{"formula": "TiY2BaN4", "sg": "Cmcm", "xc": "r²SCAN shifted to the HSE06 gap", "refractive index at 589 nm (along a)": 2.77, "refractive index at 589 nm (along b)": 2.76, "refractive index at 589 nm (along c)": 2.86}
{"formula": "VSiO9P2", "sg": "P4/ncc", "xc": "r²SCAN+U and HSE06", "static dielectric constant": 5.3}
{"formula": "Au2Sc3Mg3", "sg": "P-62m", "case": "same cell size and shape as Mg3Sc3Rh2", "xc": "DFT-r2SCAN", "mean distance to the nearest neighbour [Å]": 2.846, "mean distance from the Au site to its 11 nearest neighbours [Å]": 2.911}
{"formula": "F-43m AlSb(110) on I-42d AgAlSe2(101)", "xc": "r²SCAN+rVV10 with HSE06 band edges", "valence offset (film less substrate) [eV]": 0.829, "conduction offset (film less substrate) [eV]": 0.0710}
{"formula": "Sn4PdIrCa2", "sg": "Amm2", "xc": "DFT-r2SCAN", "absorption of a small sphere in water (400 to 700 nm) [μm²/μm³]": 17, "absorption of a small sphere in water (700 to 1350 nm) [μm²/μm³]": 7.3}
{"formula": "scheelite-type NdAsO4", "case": "evaluated at temperature T = 600 K", "xc": "DFT-r2SCAN", "frequency below which heat is carried (50%) [cm-1]": 71, "frequency below which heat is carried (90%) [cm-1]": 199}
{"formula": "RhMnHf2", "sg": "P4/mmm", "xc": "DFT-r2SCAN", "states at Fermi level with spin-orbit coupling [per eV per atom]": 0.20, "cohesive energy with spin-orbit coupling [eV/atom]": 5.69}
{"formula": "YFeIn", "sg": "C2/m", "case": "at 6 GPa", "xc": "DFT-HSE06", "remark": "doubtful: it relaxed to a cell whose proportions differ from the given one's by over 8%", "computed band gap [eV]": 0.00}
{"formula": "Ir2MnTa", "sg": "Pmmm", "case": "P = 8 GPa", "xc": "DFT (LDA)", "remark": "not the ground state", "net magnetic moment [μB per atom]": 0.00}
{"formula": "NaCl-type SnSe", "case": "ε_[110] = -1.2%, uniaxial", "xc": "BEEF-vdW", "energy relative to the unstrained cell [meV/atom]": 0.726, "uniaxial stress, positive in tension [GPa]": -0.667}
{"formula": "MoPt", "sg": "Pmma", "xc": "DFT-r2SCAN", "plasma energy [eV]": 5.2, "root mean square Fermi speed [×10⁶ m/s]": 0.49, "states of both spins at Fermi level [per eV per atom]": 0.67, "electron phonon coupling lambda": 0.39, "transport electron phonon coupling": 0.44, "phonon energy below which half of the transport coupling lies [meV]": 22}
{"formula": "V6O7F5", "sg": "Pm", "xc": "r²SCAN+U", "plasma frequency [eV]": 0.89, "rms Fermi velocity [×10⁵ m/s]": 1.10, "resistivity times mean free path [×10⁻¹⁶ Ω m²]": 73.1, "lowest plasma frequency [eV]": 0.55, "highest plasma frequency [eV]": 1.33, "resistivity times mean free path along best axis [×10⁻¹⁶ Ω m²]": 36.3}
{"formula": "Sc2LaNa3Se6", "sg": "C2/m", "xc": "r²SCAN+rVV10", "energy above hull [meV/atom]": 24, "cohesive energy [eV/atom]": 4.57, "density [g/cm³]": 4.36}
{"formula": "Mo4TaSi3", "sg": "I4/mcm", "xc": "DFT-r2SCAN", "field gradient Vzz (Ta) [×10²¹ V/m²]": 10.0, "field gradient's asymmetry (Ta)": 0.00, "quadrupole coupling size (Ta) [MHz]": 766, "highest NQR line (Ta) [MHz]": 164, "field gradient Vzz (Mo) [×10²¹ V/m²]": 5.15, "field gradient's asymmetry (Mo)": 0.31}
{"formula": "Mg2Hg2Se3S", "sg": "Pm", "xc": "PBEsol+D3(BJ)", "remark": "doubtful", "hole mass (harmonic mean over directions) [m_e]": 0.562}
{"formula": "CuZrMg2", "sg": "P4/mmm", "xc": "DFT-PBEsol", "lowest optical phonon at the zone centre (negative if imaginary) [cm⁻¹]": 111.3, "resistivity from phonons at 300 K (in the basal plane) [μΩ cm]": 19.77, "resistivity from phonons at 300 K (along c) [μΩ cm]": 42.21, "electron-phonon coupling constant λ": 0.670, "electrons' mean free path at 300 K [nm]": 5.031}